Eu3SiO (space group Pnma, No. 62) / GGA-PBE / conventional cell volume: 472.6 Å³ / number of atoms in the cell: 20
V4InGeC2 (space group P-6m2, No. 187) / r²SCAN / conventional cell volume: 99.84 Å³ / number of formula units Z: 1
InHfSbO6 (space group P-31c, No. 163) / r²SCAN / conventional cell volume (Z = 2): 222.8 Å³
ScTi3Sb4 (space group Fmmm) / r2SCAN+rVV10 / conventional cell volume (Z = 8): 1331 Å³
In2Te5 (space group I4/m) / DFT-LDA / conventional cell volume: 459.7 Å³ / number of formula units Z: 2
AgAlSe2 (space group R-3m) / GGA-PBEsol / conventional cell volume (hexagonal axes, 12 atoms): 273.4 Å³ / volume per atom: 22.78 Å³
Pb4SSe3 (space group Cmmm, No. 65) / M06-SX / conventional cell volume: 466.6 Å³ / number of atoms in the cell: 16
AgBSe2 (space group C2/m, No. 12) / r2SCAN+D3(BJ) / conventional cell volume: 318.1 Å³ / number of atoms in the cell: 16
Ag8Ga2Al3 (space group C2/m, No. 12) / r²SCAN / conventional cell volume (Z = 2): 458.6 Å³ / volume per atom: 17.64 Å³
K4Al6O11 (space group R3, No. 146) / r²SCAN / conventional cell volume (hexagonal axes, Z = 3): 746.5 Å³
orthorhombic SrSnO3 (space group Pnma) / GGA-PBE / conventional cell volume: 274.7 Å³ / number of atoms in the cell: 20
CuFeSe2 (space group P-42m, No. 111) / revPBE+D3 (remark: D3 may have made this false) / conventional cell volume (Z = 2): 152.6 Å³
AsTeI (space group P2_1/m, No. 11) / r2SCAN+D4 / conventional cell volume (Z = 2): 200.3 Å³ / volume per atom: 33.38 Å³
Pb3SnS4 (space group C2/m, No. 12) / MACE-MPA-0 (machine-learned potential) / conventional cell volume: 427.1 Å³ / number of atoms in the cell: 16
delta-TiN / SevenNet-l3i5 (machine-learned potential) / conventional cell volume (8 atoms): 76.82 Å³ / volume per atom: 9.602 Å³
B2Al4As5P (space group P3m1, No. 156) / SevenNet-l3i5 (machine-learned potential) / conventional cell volume: 239.5 Å³ / number of atoms in the cell: 12
W2Zr2S3Se5 (space group P3m1, No. 156) / PBE+D3(BJ) / conventional cell volume: 251.9 Å³ / number of formula units Z: 1
Ti2RhNi8 (space group C2/m, No. 12) / GGA-PBEsol / conventional cell volume: 250.4 Å³ / number of atoms in the cell: 22
ScTa2Mn9 (space group R-3m) / r²SCAN / conventional cell volume (hexagonal axes): 531.7 Å³ / number of formula units Z: 3
MgSiP2 (space group Pna21) / r2SCAN+D4 / conventional cell volume: 331.0 Å³ / number of formula units Z: 4
Hg8S7Se (space group P3m1, No. 156) / Stillinger-Weber (force field) / conventional cell volume: 407.6 Å³ / number of formula units Z: 1 / volume per atom: 25.47 Å³
TaNbC2 (space group P4/mmm, No. 123) / PET-MAD-S 1.6 (machine-learned potential) / conventional cell volume: 44.82 Å³ / number of formula units Z: 1 / volume per atom: 11.20 Å³
Ca7PbMo8O32 (space group I-4, No. 82) / r²SCAN / conventional cell volume: 1268 Å³ / number of atoms in the cell: 96 / volume per atom: 13.21 Å³
CaLaPtAuAs2 (space group Pmma, No. 51) / r²SCAN / conventional cell volume: 271.0 Å³ / number of atoms in the cell: 12